Simulation summary

barium gallium tin selenide (Ba4Ga4SnSe12) [P-42_1c]
functional: rev-vdW-DF2
unit cell volume (42 atoms): 1221 Å³

magnesium alanate (MgAl2H8) [P2]
functional: vdW-DF-cx
unit cell volume: 102.1 Å³
number of atoms in the cell: 11

C4H6N6O6 [P-1]
functional: r2SCAN+rVV10
unit cell volume (Z = 2): 402.2 Å³
volume per atom: 9.140 Å³

PtZnGa2Al2 intermetallic [R3m]
functional: GGA-PBEsol
unit cell volume (hexagonal axes): 312.6 Å³
number of atoms in the cell: 18
volume per atom: 17.36 Å³

ordered Ga0.5Al0.5BP2 [Amm2]
functional: OFR2
unit cell volume (16 atoms): 251.4 Å³

beta-quartz silica
functional: DFT-LDA
unit cell volume: 120.6 Å³
number of formula units Z: 3
volume per atom: 13.40 Å³

TaCu3 intermetallic [P4/mmm]
functional: GGA-PBEsol
unit cell volume: 156.1 Å³
number of formula units Z: 3

LaCo2In5 intermetallic [Immm]
functional: r²SCAN
unit cell volume: 348.5 Å³
number of formula units Z: 2

scandium gold copper germanide (Sc2AuCuGe2) [P3m1]
functional: GGA-PBEsol
unit cell volume (Z = 1): 102.6 Å³
volume per atom: 17.10 Å³

thallium tin telluride (Tl2SnTe3) [Pnma]
functional: r2SCAN+rVV10
unit cell volume (48 atoms): 1624 Å³

In3GaP3Sb [Pmm2]
functional: GGA-PBE
unit cell volume: 219.0 Å³
number of formula units Z: 1
volume per atom: 27.37 Å³

Cu3AgGe2S4Se2 [P1]
functional: r²SCAN
unit cell volume: 243.4 Å³
number of formula units Z: 1
volume per atom: 20.28 Å³

LaSn2Pb intermetallic [P4/mmm]
functional: GGA-PBEsol
unit cell volume (4 atoms): 109.8 Å³

InAl2Sb3 [I-4m2]
functional: DFT-LDA
unit cell volume (12 atoms): 360.6 Å³

scandium yttrium bismuth oxide (Sc6YBiO12) [R-3]
functional: GGA-PBEsol
unit cell volume (hexagonal axes): 768.7 Å³
number of formula units Z: 3
volume per atom: 12.81 Å³

benzene chromium tricarbonyl (C9H6CrO3) [P2_1/m]
functional: r2SCAN+D3(BJ)
unit cell volume (Z = 2): 407.9 Å³